When a tin atom occupying a bismuth lattice site in monoclinic Bi2Se3 (space group #12) (site multiplicity 4, Wyckoff letter i, coordinates 0.02, 0, 0.29) is calculated with r2SCAN+rVV10 with HSE06 band edges (remark: further charges may be stable), the no-phonon line energy for hole trapping by the defect in charge state -1 is 0.51 eV, the relaxation energy for hole capture in charge state -1 is 0.22 eV, the average phonon energy for hole capture in charge state -1 is 13 meV, the lower limit of the Huang-Rhys parameter for hole capture at q = -1 is 17.0, the classical nonradiative hole-trapping barrier (defect charge -1 before capture) is 0.09 eV and the peak photon energy emitted if hole capture by the -1 charge state is radiative is 0.29 eV.
When rhombohedral YMg2AsO6 (space group #146) (100% unlike-species pairs, R3 ordering) is calculated with HSE06, the V/N is 11 A^3/atom.
When orthorhombic Cd3SeS2 (space group #44) is calculated with r²SCAN, the modulus of rigidity is 16 GPa and the tensile modulus is 45 GPa.
We ran r2SCAN + spin-orbit coupling on electrons in InAl3N4 (space group Cm) and found that its highest power factor normalised by the relaxation time at 300 K is 2.1 ×10¹⁰ W/(m K² s), its highest power factor normalised by the relaxation time at 600 K is 5.7 ×10¹⁰ W/(m K² s) and its highest power factor normalised by the relaxation time at 900 K is 10 ×10¹⁰ W/(m K² s).
We ran PBEsol on orthorhombic SnPd (space group #62) and found that its E_form is -0.6 eV per atom.
When monoclinic Ir2Ti6CdSr7O24 (space group #3) is calculated with HSE06, the E_form is -2.8 eV per atom.
When orthorhombic PdNi (space group #51) is calculated with r2SCAN + spin-orbit coupling, the spin magnetisation is 0.55 T.
When the orthorhombic SiCl2 (210) surface (space group #63) is calculated with r2SCAN+rVV10, the surface ionisation energy is 6.2 eV.
We ran r2SCAN + spin-orbit coupling on holes in monoclinic Cs3VO8C (space group #8) (remark: The holes are so heavy that they may hop rather than move in bands, which the calculation assumes) and found that its highest power factor normalised by the relaxation time at 300 K is 3.0 ×10¹⁰ W/(m K² s), its highest power factor normalised by the relaxation time at 600 K is 1.8 ×10¹⁰ W/(m K² s) and its highest power factor normalised by the relaxation time at 900 K is 1.4 ×10¹⁰ W/(m K² s).
We ran r²SCAN on tetragonal Cu2Sm3O6 (space group #139) (remark: 4f levels left out) and found that its calculated E_g is 0.0 eV.
We ran r²SCAN on monoclinic Pd5Fe2 (space group #15) and found that its 46 component of the elastic stiffness tensor in Voigt notation is -16.5 GPa.
When holes in trigonal Cd7MgO8 (space group #156) is calculated with r2SCAN + spin-orbit coupling (remark: The undoped crystal's own electrons and holes change the coefficient by 10 μV/K or more up to 10¹⁹ per cm³ at 600 K and up to 10²⁰ at 900 K, and the second set's often at heavier doping and lower temperature too. Those values, of which some even have their sign reversed, hang on the gap, and on giving electrons and holes the same relaxation time. r2SCAN usually makes a gap too narrow. HSE06 gives these bands a gap of 1.45 eV), the S (600 K, doping 1e+18 cm⁻³) is 25 μV/K, the S (600 K, doping 1e+19 cm⁻³) is 523 μV/K, the S (600 K, doping 1e+20 cm⁻³) is 346 μV/K and the S (600 K, doping 1e+21 cm⁻³) is 162 μV/K.
When BaZnGeSe4 (space group Ama2) is calculated with r2SCAN+rVV10 and r2SCAN (remark: signs depend on the cell's orientation), the piezo constant e15 is -0.11 C/m², the piezo constant e24 is 0.10 C/m², the piezo constant e31 is -0.10 C/m², the piezo constant e32 is 0.11 C/m² and the piezo constant e33 is 0.00 C/m².
When La3N2S (space group P-3m1) is calculated with r²SCAN, the modulus of rigidity is 57.4 GPa, the tensile modulus is 147 GPa, the Poisson's ratio is 0.28, the mass density is 6.36 g/cm³, the K is 110 GPa and the elastic anisotropy index Aᵁ is 0.17.
When the full-Heusler SnHfNi2 (111) surface (space group #225) (top layer half a plane of Sn, then Ni) is calculated with r²SCAN, the Δz of surface Sn (positive away from the slab center) is -0.11 Å.
We ran HSE06+D3 on orthorhombic ZnCl2 (space group #72) and found that its calculated E_g is 5.7 eV.